DFT results

cubic F6 Ni1 Rb2 (Fm-3m, no. 225) by r²SCAN+rVV10 → volume of the unit cell (Z = 4) 570.2 Å³
tetragonal C1 La1 Ru2 Zn2 (P4/mmm, no. 123) by r2SCAN → volume of the unit cell (Z = 1) 94.82 Å³, volume per atom 15.80 Å³
monoclinic Cd2 F6 Hg1 (C2/c, no. 15) by PBEsol → volume of the unit cell (36 atoms) 485.0 Å³, volume per atom 13.47 Å³
trigonal S2 Sc3 Te1 (P-3m1, no. 164) by rev-vdW-DF2 → volume of the unit cell 266.7 Å³, number of formula units Z 2, volume per atom 22.22 Å³
orthorhombic Cr1 Ir2 (Cmcm, no. 63) by r²SCAN+rVV10 → volume of the unit cell 158.0 Å³, number of formula units Z 4
tetragonal As (P4_2/mnm, no. 136) by rev-vdW-DF2 (remark: doubtful) → volume of the unit cell 83.21 Å³, number of atoms in the cell 4
Y4RuZn3 (P4/mmm) by r2SCAN → volume of the unit cell 174.8 Å³, number of formula units Z 1, volume per atom 21.85 Å³
tetragonal Ba2 Ru1 S6 Sr1 (I4/m, no. 87) by PBEsol → volume of the unit cell 479.9 Å³, number of atoms in the cell 20